Calculated properties

Task: estimate the PET-OMat-S (machine-learned potential) result for LaMg2Pd9 (#166).
Answer: unit cell volume (hexagonal axes) 649.7 Å³ and number of atoms in the cell 36

Q: What does OFR2 give for WRh2Ni (I4/mmm)?
A: The volume of the unit cell is 106.1 Å³ and the number of atoms in the cell is 8.

Task: estimate the DFT-PBEsol result for WC-type NNb.
Answer: unit-cell volume (2 atoms) 21.19 Å³

Q: What does PBEsol+D3 give for SiTeS (C2)?
A: The unit cell volume is 342.1 Å³, the number of formula units Z is 4 and the volume per atom is 28.51 Å³.

Q: What does DFT (r2SCAN) give for 3R-LiS2Ti (#166)?
A: The volume of the unit cell (hexagonal axes) is 195.0 Å³ and the number of atoms in the cell is 12.

Q: What does DFT (r2SCAN) give for Al2Co2O7Zn (#160)?
A: The cell volume (hexagonal axes) is 334.8 Å³, the number of atoms in the cell is 36 and the volume per atom is 9.300 Å³.

Task: estimate the DFT-PBE result for Fe2MnGa (Fm-3m).
Answer: cell volume (16 atoms) 184.5 Å³

Task: estimate the DFT (r2SCAN) result for Ba2RuNbO6 (I4/mmm).
Answer: unit-cell volume (20 atoms) 266.2 Å³ and volume per atom 13.31 Å³

Q: What does DFT-PBEsol give for Cd4MgO5 (#87)?
A: The volume of the conventional unit cell (20 atoms) is 247.7 Å³.

Task: estimate the DFT (LDA) result for bcc Ta.
Answer: unit cell volume (2 atoms) 34.61 Å³ and volume per atom 17.30 Å³

Q: What does DFT (LDA) give for Mo2TiTe6 (R-3)?
A: The unit cell volume (hexagonal axes, Z = 3) is 665.5 Å³ and the volume per atom is 24.65 Å³.

Q: What does SG4 give for Ga4O8Ti (#12)?
A: The volume of the unit cell (26 atoms) is 291.7 Å³.

Q: What does DFT (r2SCAN) give for HfO9Pb3TiZr (#156)?
A: The unit cell volume (15 atoms) is 206.3 Å³.

Task: estimate the DFT (r2SCAN) result for Co6Ge2Sc3U (#156).
Answer: unit cell volume (Z = 1) 166.9 Å³

Task: estimate the PBE+D3(BJ) result for PdPtTe2 (#12).
Answer: conventional cell volume 354.4 Å³ and number of atoms in the cell 16

Q: What does r2SCAN+U give for NbNiO6Sr2 (#12)?
A: The conventional cell volume (Z = 2) is 241.8 Å³.

Task: estimate the DFT (r2SCAN) result for Zr2AgIn (I4/mmm).
Answer: volume of the unit cell 168.4 Å³ and number of formula units Z 2

Q: What does DFT-PBEsol give for As2BaNbRh (#119)?
A: The volume of the conventional unit cell is 219.4 Å³, the number of atoms in the cell is 10 and the volume per atom is 21.94 Å³.

Task: estimate the DFT (r2SCAN) result for CdGa4Sb4Te (#160).
Answer: cell volume V (hexagonal axes, Z = 3) 900.0 Å³

Task: estimate the PET-MAD-S 1.6 (machine-learned potential) result for Cd3STe3Zn (#8).
Answer: cell volume 491.9 Å³ and number of formula units Z 2

Q: What does DFT-PBE give for N4NbZr3 (#123)?
A: The cell volume (8 atoms) is 94.39 Å³.

Task: estimate the r2SCAN+rVV10 result for MgSeTeZn (#160).
Answer: volume of the conventional unit cell (hexagonal axes) 327.6 Å³, number of formula units Z 3 and volume per atom 27.30 Å³

Task: estimate the PET-OMAD-S (machine-learned potential) result for N2TiW (#187).
Answer: volume of the conventional unit cell (Z = 1) 44.87 Å³

Q: What does r2SCAN+rVV10 give for Rb2LiNpCl6 (Fm-3m)?
A: The unit cell volume (Z = 4) is 1136 Å³.

Q: What does DFT-PBEsol give for LiZn2ScO4 (I-42m)?
A: The unit cell volume (Z = 2) is 189.6 Å³.

Q: What does r2SCAN+rVV10 give for BaLa2Te3 (#164)?
A: The volume of the unit cell (6 atoms) is 218.2 Å³.

Q: What does GFN1-xTB (tight binding) give for As2In4PSb (#25)?
A: The unit cell volume is 233.2 Å³, the number of formula units Z is 1 and the volume per atom is 29.15 Å³.

Task: estimate the DFT-PBE result for B2LaNi8Y (#191).
Answer: volume of the unit cell (12 atoms) 152.5 Å³

Task: estimate the PET-OMat-S+D3(BJ) (machine-learned potential) result for CsKMg2Sb2 (#99).
Answer: cell volume V 200.8 Å³ and number of formula units Z 1

Task: estimate the SevenNet-l3i5+D3(BJ) (machine-learned potential) result for As2BaO8Pt (#12).
Answer: volume of the unit cell (Z = 2) 352.9 Å³ and volume per atom 14.71 Å³

Q: What does r2SCAN+rVV10 give for IrO8S2 (#12)?
A: The conventional cell volume (22 atoms) is 281.4 Å³.

Task: estimate the DFT (r2SCAN) result for double perovskite Ba2MgWO6 (Fm-3m).
Answer: conventional cell volume (40 atoms) 534.0 Å³